1. corundum-type rhodium sesquioxide, temperature: 300: r²SCAN four-phonon scattering fraction for heat-carrying modes at 300 K from the Boltzmann transport equation with r2SCAN 2 %, r2SCAN BTE mean free path Λ$_{50}$ at 50% thermal conductivity accumulation at 300 K 168.5 nm
2. La4AsO4I (P4/mmm), temperature: 300: r2SCAN+rVV10 four-phonon scattering fraction for heat-carrying modes at 300 K from the Boltzmann transport equation with r2SCAN 13 %, r2SCAN BTE mean free path Λ$_{50}$ at 50% thermal conductivity accumulation at 300 K 12.6 nm